Computed values

Calculations on Sn2S2SeTe (P3m1) with rVV10 (remark: without LO-TO splitting) yield an ω_max(Γ) of 283 cm-1.
With BEEF-vdW, we obtain for 3R-TaS2 an electronic density of states near the Fermi level (within about 0.2 eV) of 0.809 states/eV per atom and an avg. Fermi velocity vF of 2.465 10⁵ m/s.
With r2SCAN+rVV10, we obtain for CuInZrTe3 (Cmcm) a bulk modulus K of 36 GPa.
With r2SCAN, we obtain for iridarsenite (IrAs2) (600 K) a lattice thermal conductivity of 14 W/(m K), a phonon thermal conductivity of the isotopically pure crystal of 14 W/(m K), a polycrystalline lattice thermal conductivity (100 nm grain size) of 8.0 W/(m K), a thermal diffusivity α (lattice only) of 6.1 mm²/s, a constant-volume heat capacity of 2.30 MJ/(m³ K) and a heat-capacity-weighted phonon–phonon linewidth in per cent of frequency of 0.50.
With r2SCAN, we obtain for a nitrogen dopant on an oxygen site next to an oxygen monovacancy in cubic Y2O3 (remark: N_O–v_O(+6) has rearranged away from the named sites; N_O–v_O(+6) may not be converged) a pair binding energy (isolated defects minus complex) for (N_O-V_O)^6+ from N_O^4+ + V_O^2+ of -2.21 eV.
With r2SCAN+rVV10, we obtain for MgZn2Be2Te5 (P-4m2) a theoretical smallest direct band-gap energy Eg,dir of 1.81 eV.
Calculations on PdHfTi2S6 (R-3) with r2SCAN yield a bulk modulus K of 67 GPa.
Calculations on C15H17FeI2N2O3 (P-1) with r2SCAN+rVV10 yield a N 2p orbital occupancy per atom of 3.5, an occupied N 2p band center relative to the valence band maximum of -5.28 eV, a H 1s orbital occupancy per atom of 0.7, an occupied H 1s band center relative to the valence band maximum of -6.06 eV, a Fe 3d orbital occupancy per atom of 5.8 and an occupied Fe 3d band center relative to the valence band maximum of -4.11 eV.